DFT results

At the r²SCAN+rVV10 with HSE06 band edges level, monoclinic As2Te3(100) on an α-SeO2(100) substrate shows a ΔEv (film relative to the substrate) of 4.01 eV and a ΔEc (film relative to the substrate) of -0.34 eV.
According to r²SCAN+rVV10 with HSE06 band edges, Pnma BaCu2S2(001) on P21 Te2O5(10-1), fit 2 has a ΔEv (film relative to the substrate) of 2.72 eV and a ΔEc (film relative to the substrate) of 1.41 eV.
According to r²SCAN+rVV10 with HSE06 band edges, cubic Xe(110) on a monoclinic Sr2B2O5(001) substrate has a ΔEv (film relative to the substrate) of -1.88 eV and a ΔEc (film relative to the substrate) of -1.07 eV.
At the r²SCAN+rVV10 with HSE06 band edges level, cubic RbAu(100) on a tetragonal Ga2Te5(121) substrate, coincidence cell 2 shows a ΔEv (film relative to the substrate) of -0.0166 eV and a ΔEc (film relative to the substrate) of -1.33 eV.
At the r²SCAN+rVV10 with HSE06 band edges level, cubic RbCl(100) on a cubic BaZrO3(100) substrate shows a ΔEv (film relative to the substrate) of -0.756 eV and a ΔEc (film relative to the substrate) of 0.857 eV.
According to r²SCAN+rVV10 with HSE06 band edges, Pnnm InS(101) on P63/mmc MoTe2(0001) has a ΔEv (film relative to the substrate) of -0.408 eV and a ΔEc (film relative to the substrate) of 0.271 eV.
According to r²SCAN+rVV10 with HSE06 band edges, hexagonal BN(0001) on a rock-salt MgO(100) substrate has a ΔEv (film relative to the substrate) of -0.22 eV and a ΔEc (film relative to the substrate) of -1.40 eV.
At the r²SCAN+rVV10 with HSE06 band edges level, cubic Rb2SnCl6(100) on a rhombohedral ScAlCO(01-12) substrate shows a ΔEv (film relative to the substrate) of -3.73 eV and a ΔEc (film relative to the substrate) of -1.13 eV.
At the r²SCAN+rVV10 with HSE06 band edges level, tetragonal AgInS2(110) on a tetragonal MgSiAs2(110) substrate (remark: not checked against measurements) shows a ΔEv (film relative to the substrate) of -0.53 eV and a ΔEc (film relative to the substrate) of -0.84 eV.
According to r²SCAN+rVV10 with HSE06 band edges, monoclinic As2Te3(001) on a cubic HfO2(111) substrate has a ΔEv (film relative to the substrate) of 3.07 eV and a ΔEc (film relative to the substrate) of -1.69 eV.
At the r²SCAN+rVV10 with HSE06 band edges level, orthorhombic Li2PdO2(001) on a cubic PbSe(111) substrate shows a ΔEv (film relative to the substrate) of -1.43 eV.
According to r²SCAN+rVV10 with HSE06 band edges, orthorhombic SrCO3(100) on a trigonal HfSe2(0001) substrate has a ΔEv (film relative to the substrate) of -1.23 eV and a ΔEc (film relative to the substrate) of 4.17 eV.
At the r²SCAN+rVV10 with HSE06 band edges level, rhombohedral AlF3(10-14) on a zinc-blende BeTe(110) substrate shows a ΔEv (film relative to the substrate) of -7.52 eV and a ΔEc (film relative to the substrate) of 0.846 eV.
According to r²SCAN+rVV10 with HSE06 band edges, rhombohedral LiCoO2(10-14) on a cubic SrTiO3(100) substrate has a ΔEv (film relative to the substrate) of 0.685 eV and a ΔEc (film relative to the substrate) of 1.60 eV.
At the r²SCAN+rVV10 with HSE06 band edges level, cubic Li2Se(110) on a cubic Sc4C3(110) substrate shows a ΔEv (film relative to the substrate) of -3.09 eV and a ΔEc (film relative to the substrate) of -0.384 eV.
According to r²SCAN+rVV10 with HSE06 band edges, tetragonal Ba2CaWO6(110) on a tetragonal AgAlSe2(101) substrate has a ΔEv (film relative to the substrate) of -2.54 eV and a ΔEc (film relative to the substrate) of -0.61 eV.
According to r²SCAN+rVV10 with HSE06 band edges, R-3c AlF3(10-14) on P42/mnm SnO2(110), fit 3 has a ΔEv (film relative to the substrate) of -2.79 eV and a ΔEc (film relative to the substrate) of 5.10 eV.
According to r²SCAN+rVV10 with HSE06 band edges, L-Mg2NF(001) on a tetragonal AlGaAs2(100) [zincblende (110)] substrate has a ΔEv (film relative to the substrate) of -0.713 eV and a ΔEc (film relative to the substrate) of 1.21 eV.
According to r²SCAN+rVV10 with HSE06 band edges, R-3c Al2O3(01-12) on P42/mnm MgF2(100) has a ΔEv (film relative to the substrate) of 2.58 eV and a ΔEc (film relative to the substrate) of 1.14 eV.
According to r²SCAN+rVV10 with HSE06 band edges, hexagonal AlN(10-10) on a rhombohedral Ba3Nb2O8(0001) substrate has a ΔEv (film relative to the substrate) of 3.53 eV and a ΔEc (film relative to the substrate) of 2.98 eV.
According to r²SCAN+rVV10 with HSE06 band edges, R-3m MgAl2Se4(0001) on Pnma Ca3AsN(110) has a ΔEv (film relative to the substrate) of -2.06 eV and a ΔEc (film relative to the substrate) of -1.73 eV.
According to r²SCAN+rVV10 with HSE06 band edges, hexagonal Nd2O3(0001) on an orthorhombic P(010) substrate (remark: 4f levels left out) has a ΔEv (film relative to the substrate) of -2.19 eV and a ΔEc (film relative to the substrate) of 2.69 eV.
According to r²SCAN+rVV10 with HSE06 band edges, orthorhombic Sb2Se3(101) on a rhombohedral CsICl2(11-20) substrate has a ΔEv (film relative to the substrate) of 0.77 eV and a ΔEc (film relative to the substrate) of -1.09 eV.
At the r²SCAN+rVV10 with dielectric-dependent hybrid r²SCAN band edges level, tetragonal CuGaSe2(110) on a tetragonal ZnGeAs2(110) substrate (remark: not checked against measurements) shows a ΔEv (film relative to the substrate) of -0.32 eV and a ΔEc (film relative to the substrate) of 0.02 eV.